First-principles data

PET-MAD-S 1.6 (machine-learned potential) run on Cd3Zn2Te3Se2 (Cm) finished: VRH shear modulus G = 17.31 GPa, Young's modulus (Voigt–Reuss–Hill average) = 45.96 GPa, maximum zone-centre vibrational frequency of the computational cell = 195.1 cm⁻¹, mixing enthalpy with respect to Cm Cd3Zn2Se5 and Cm Cd3Zn2Te5 = 14.93 meV/atom, Hill-averaged Poisson ratio = 0.327, polycrystalline longitudinal sound velocity = 3.461 km/s
PET-OMat-S (machine-learned potential) run on ZrVCu2Sn4 (P4mm) finished: VRH shear modulus G = 33.39 GPa, Young's modulus (Voigt–Reuss–Hill average) = 88.72 GPa, stiffness matrix element C11 = 134.6 GPa, stiffness matrix element C12 = 67.76 GPa, stiffness matrix element C13 = 60.58 GPa, stiffness matrix element C33 = 130.2 GPa
PBEsol run on SrAl2S4 (I422) finished: VRH shear modulus G = 25.15 GPa, Young's modulus (Voigt–Reuss–Hill average) = 62.39 GPa, stiffness matrix element C11 = 61.81 GPa, stiffness matrix element C12 = 22.22 GPa, stiffness matrix element C13 = 20.05 GPa
PBEsol run on NaIn2SbTe2 (I-4m2) finished: VRH shear modulus G = 6.78 GPa, Young's modulus (Voigt–Reuss–Hill average) = 18.82 GPa, stiffness matrix element C11 = 51.39 GPa, stiffness matrix element C12 = 11.38 GPa, stiffness matrix element C13 = 21.24 GPa
PET-OMAD-S+D3(BJ) (machine-learned potential) run on Ca5As7P (Cm) finished: VRH shear modulus G = 35.33 GPa, Young's modulus (Voigt–Reuss–Hill average) = 87.22 GPa, maximum zone-centre vibrational frequency of the computational cell = 380.1 cm⁻¹, mixing enthalpy with respect to C2/m Ca5P8 and C2/m Ca5As8 = -8.792 meV/atom, Hill-averaged Poisson ratio = 0.234, polycrystalline longitudinal sound velocity = 4.926 km/s
MACE-MPA-0 (machine-learned potential) run on Sr2In6Ga (P-3m1), on the lattice of Sr2In6Sn finished: VRH shear modulus G = 8.87 GPa, Young's modulus (Voigt–Reuss–Hill average) = 23.53 GPa, stiffness matrix element C11 = 33.57 GPa, stiffness matrix element C12 = 16.05 GPa, stiffness matrix element C13 = 17.06 GPa, stiffness matrix element C33 = 36.58 GPa
PBEsol run on CaNb2O6 (C2/m) finished: VRH shear modulus G = 49.87 GPa, Young's modulus (Voigt–Reuss–Hill average) = 128.4 GPa, maximum zone-centre vibrational frequency of the computational cell = 850.5 cm⁻¹, Hill-averaged Poisson ratio = 0.287, polycrystalline longitudinal sound velocity = 6.193 km/s, aggregate shear-wave velocity VS = 3.384 km/s
EAM (force field) run on Ta2FeCoCu4 (Cmmm) finished: VRH shear modulus G = 52.53 GPa, Young's modulus (Voigt–Reuss–Hill average) = 141.9 GPa, Hill-averaged Poisson ratio = 0.350, polycrystalline longitudinal sound velocity = 4.348 km/s, aggregate shear-wave velocity VS = 2.088 km/s, θD from elastic constants = 300.4 K